Ca2RhPtSn4 (Amm2) | r²SCAN | formation energy per atom: -0.7 eV per atom
Ag2CrGaO4 (P2/m, no. 10) | r2SCAN+U | formation energy per atom: -1.6 eV per atom
K2Cd3SnP4 (Cm) | PET-MAD-S 1.6+D3(BJ) (machine-learned potential) | formation energy per atom: -0.4 eV per atom
GeNa2Rh2S6 (C2/m, no. 12) | r²SCAN | formation energy per atom: -0.8 eV per atom
MgAl2(PO4)2(OH)2·8H2O (P-1, no. 2) | r²SCAN | formation energy per atom: -1.7 eV per atom
RbVO2(SeO4)·3H2O (P21, no. 4) | r²SCAN | formation energy per atom: -1.4 eV per atom
Au2Cu8Si (C2/m, no. 12) | r²SCAN | formation energy per atom: 0.0 eV per atom
Au4GaGe3Sr2 (P-4m2, no. 115) | r²SCAN | formation energy per atom: -0.6 eV per atom
TaNbRu2Cu4 (Pmm2) | MACE-MPA-0 (machine-learned potential) | formation energy per atom: 0.0 eV per atom